Simulation summary

compound & symmetry & method & result \\
\hline
AlTi3P4 & P6_3/mmc & r2SCAN+rVV10 & cell volume V (32 atoms) 500.2 Å³ \\
VMn11B2C2 & Amm2 & DFT-PBE & unit cell volume (Z = 2) 302.4 Å³ \\
SnCu2Cl6 & R3 & rVV10 & volume of the conventional unit cell (hexagonal axes, 27 atoms) 635.9 Å³; volume per atom 23.55 Å³ \\
HfAl2ZnN4 & Pmn2_1 & DFT-r2SCAN & unit cell volume (16 atoms) 189.3 Å³ \\